Simulation summary

Compound	Symmetry	Functional	Remark	Result
YFeCd₅	P4/mmm	PBEsol+DMFT	not the ground state	largest lasting magnetic moment of any d shell in the paramagnetic regime 2.165 Bohr magnetons; largest instantaneous d-shell magnetic moment 2.392 Bohr magnetons
CaAg₂SiTe₄	I222	r²SCAN+rVV10	-	mean atomic volume 29.3 A^3/atom